First-principles data

r2SCAN+rVV10 shifted to the HSE06 gap predicts that As2Cs4NaRb (P-6m2) has a refractive index at long wavelengths of 2.71, an electronic permittivity of 7.33, a refractive index at 589 nm of 3.13, a birefringence at long wavelengths of 0.060, a birefringence at 589 nm of 0.417 and an onset of direct absorption at 1 per μm of 1.05 eV.
r2SCAN meta-GGA gives Ti2FePdBi2 (I-42d) a bulk over shear modulus of 2.19, a longitudinal sound speed of 3.97 km/s, a transverse sound speed of 2.12 km/s, a mean sound speed of 2.36 km/s, a Debye temperature of 259 K and a minimum lattice thermal conductivity of 0.62 W/(m K).
r2SCAN meta-GGA predicts that Ag3AlSr (Cmcm) has a formation energy of -0.20 eV per atom.
HSE06 + spin-orbit coupling predicts that Bi2Te3 (bismuth(III) telluride) (R3m) has a undoped conductivity over relaxation time (a, 300 K) of 0.039 ×10¹⁸ per Ω m s, a undoped conductivity over relaxation time (a, 600 K) of 1.1 ×10¹⁸ per Ω m s, a undoped conductivity over relaxation time (a, 900 K) of 3.8 ×10¹⁸ per Ω m s, a undoped conductivity over relaxation time (c, 300 K) of 0.0069 ×10¹⁸ per Ω m s, a undoped conductivity over relaxation time (c, 600 K) of 0.18 ×10¹⁸ per Ω m s and a undoped conductivity over relaxation time (c, 900 K) of 0.77 ×10¹⁸ per Ω m s.
r2SCAN+U gives Ba2CaCuF14Ni2 (C2/c) a formation energy of -3.00 eV per atom.
r2SCAN+rVV10 with HSE06 band edges predicts that substitutional Se (Se_P) in fibrous red phosphorus (P-1) (site 2i at 0.29 0.37 0.33) has an emission width at 300 K (electron capture at charge +1) of 0.41 eV.
r2SCAN meta-GGA gives Al2CaPd4Zn (R-3m) a states at the Fermi level per eV per atom of its element (Ca 3d) of 0.34, a states at the Fermi level per eV per atom of its element (Pd 4d) of 0.18, a states at the Fermi level per eV per atom of its element (Zn 3d) of 0.009 and a states at the Fermi level per eV per atom of its element (Al 3p) of 0.47.
r2SCAN meta-GGA gives La3Ni8In (R3m) (remark: metallic, and in good metals electrons carry most of the heat) a bulk over shear modulus of 3.33, a longitudinal sound speed of 4.30 km/s, a transverse sound speed of 1.99 km/s, a mean sound speed of 2.24 km/s, a Debye temperature of 267 K and a minimum lattice thermal conductivity of 0.74 W/(m K).